Calculated properties

When SiSn in P63mc is calculated with r²SCAN, the bulk modulus B_0 is 64 GPa. We ran r2SCAN+rVV10 on NaAcS₂ in #166 and found that its bulk modulus B_0 is 39 GPa. We ran r²SCAN on HfTaNb₆ in #38 and found that its bulk modulus B_0 is 166 GPa. We ran r²SCAN on Sc₃CuAl₃Si₂ in #189 and found that its bulk modulus B_0 is 107 GPa. When Y₂PdZn₁₆ in #160 is calculated with r²SCAN, the bulk modulus B_0 is 98 GPa. When MgCdTe2 in P-4m2 is calculated with r2SCAN+rVV10, the bulk modulus B_0 is 40 GPa. When InSnSb in #186 is calculated with r2SCAN+rVV10, the bulk modulus B_0 is 40 GPa. When double perovskite Ba2MnWO6 in Fm-3m is calculated with r²SCAN, the bulk modulus B_0 is 135 GPa.